At the MS2 level, LiYPtPb (F-43m) shows an average electron effective mass of 0.40 m₀.

At the r²SCAN level, Ti$_6$Sr$_2$O$_{11}$N$_2$ (Cm) shows an average electron effective mass of 2.30 m₀.